r2SCAN+rVV10 predicts that amorphous Si₀.₈₂Al₀.₁₈OxNy (N/(N+O) = 0.68) (remark: a learned potential made the glass; this method failed its lab check; its conductivities tend to be low) has a Allen-Feldman thermal conductivity (100 K) of 0.484 W/(m K), a Allen-Feldman thermal conductivity (150 K) of 0.775 W/(m K), a Allen-Feldman thermal conductivity (200 K) of 1.00 W/(m K), a Allen-Feldman thermal conductivity (250 K) of 1.17 W/(m K), a Allen-Feldman thermal conductivity (400 K) of 1.47 W/(m K) and a Allen-Feldman thermal conductivity (500 K) of 1.57 W/(m K).
r2SCAN gives GdVO₄ [I4₁/amd, no. 141] (at 600 kelvin) a frequency below which heat is carried (50%) of 63 cm-1 and a frequency below which heat is carried (90%) of 252 cm-1.
r2SCAN+rVV10 gives ordered Rb₀.₅K₀.₅InBr₂ [P2/m, no. 10] an electrons per atom (filled shells, Rb 4p) of 6.0, a band centre from the valence band top (filled shells, Rb 4p) of -10.13 eV, an electrons per atom (filled shells, K 3p) of 6.0, a band centre from the valence band top (filled shells, K 3p) of -13.01 eV, an electrons per atom (filled shells, In 5s) of 1.9 and a band centre from the valence band top (filled shells, In 5s) of -2.31 eV.
r2SCAN predicts that Ti₅Al₈B₂₆ [P6/mmm, no. 191] has a density of 3.70 g/cm³, an energy above competing phases of 20 meV/atom, a cohesive energy of 5.91 eV/atom and a states at Fermi level of 0.14 per eV per atom.
r2SCAN gives NdAgAs2 [P4/nmm] a plasma frequency of 5.06 eV, a rms Fermi velocity of 10.9 ×10⁵ m/s, a resistivity times mean free path of 23.1 ×10⁻¹⁶ Ω m², a lowest plasma frequency of 0.99 eV, a highest plasma frequency of 6.16 eV and a resistivity times mean free path along best axis of 15.7 ×10⁻¹⁶ Ω m².
r2SCAN+rVV10 predicts that a neutral Te vacancy in HgBe2Te3 [Cc] has a change of the net moment by a vacancy of 0.00 μB.
r2SCAN predicts that Y2Ni3Zn [P63/mmc] has an electrons per atom (filled shells, Y 4d) of 2.4, a band centre from the Fermi level (filled shells, Y 4d) of -2.37 eV, an electrons per atom (filled shells, Ni 3d) of 8.9, a band centre from the Fermi level (filled shells, Ni 3d) of -1.91 eV, an electrons per atom (filled shells, Zn 3d) of 9.9 and a band centre from the Fermi level (filled shells, Zn 3d) of -7.39 eV.
HSE12s gives the Cu_Ru defect in CsCl-type RuSi [Pm3̄m, no. 221] (1 out of 16) a density of states within about 0.4 eV of the Fermi level of 0.159 states/eV per atom.
r2SCAN+rVV10 gives Ba3LaInS6 [R-3c] a gap slope with pressure of 56.0 meV/GPa, a calculated gap slope with log volume of -2.95 eV, a calculated least direct gap slope with log volume of -2.85 eV and a hydrostatic bulk modulus of 52.7 GPa.
r2SCAN with HSE06 band edges predicts that N on O's site in A-type Y2O3 [P-3m1] (site 1a at 0 0 0) has a transition level above valence band (+3/+2) of 0.98 eV, a transition level below conduction band (+3/+2) of 4.77 eV, a transition level above valence band (0/-1) of 2.07 eV and a transition level below conduction band (0/-1) of 3.68 eV.
r2SCAN gives Li₃TmAs₂ [P3̄m1, no. 164] a nearest neighbours (Li–As) of 2.52 Å, a nearest neighbours (Li–Li) of 2.62 Å and a nearest neighbours (Tm–As) of 2.93 Å.
r2SCAN predicts that Pt₆Si₅ [P2₁/m, no. 11] (at 300 kelvin) (remark: metallic, and in good metals electrons carry most of the heat; the lattice part leaves out scattering by electrons, so may be too high) has an electronic thermal conductivity by Wiedemann Franz at 300 K (PBEsol) of 17 W/(m K), a lattice thermal conductivity within one 100 nm grain (a) of 1.5 W/(m K), a lattice thermal conductivity within one 100 nm grain (b) of 1.6 W/(m K) and a lattice thermal conductivity within one 100 nm grain (c) of 1.4 W/(m K).
BLYP predicts that β-pyrochlore CsOs₂O₆ has a net moment of 0.00 μB per atom.
r2SCAN gives ScNiB₃ [Cmcm, no. 63] an interband ε2 (0.5 eV) of 29, an interband ε2 (0.75 eV) of 38, an interband ε2 (1 eV) of 27, an interband ε2 (1.25 eV) of 26, an interband ε2 (1.5 eV) of 32 and an interband ε2 (2 eV) of 20.
r2SCAN predicts that Zr₃O₃N₂ [C2/c, no. 15] has an energy of formation of -2.85 eV per atom.
PET-MAD-S 1.6 (machine-learned potential) predicts that In4Al3P2As5 [R3m] has a volume of 25.2 Å³ per atom.